DFT results

## YPd2Au5 (Pbam)
r2SCAN meta-GGA results
orbital-resolved DOS at E$_F$ for Y 4d (eV⁻¹ per Y atom): 0.40
orbital-resolved DOS at E$_F$ for Pd 4d (eV⁻¹ per Pd atom): 0.17
orbital-resolved DOS at E$_F$ for Au 5d (eV⁻¹ per Au atom): 0.059

## Mg2Ag8Ga (C2/m)
r2SCAN meta-GGA results
orbital-resolved DOS at E$_F$ for Ag 4d (eV⁻¹ per Ag atom): 0.038
orbital-resolved DOS at E$_F$ for Ga 4s (eV⁻¹ per Ga atom): 0.083
orbital-resolved DOS at E$_F$ for Ga 4p (eV⁻¹ per Ga atom): 0.60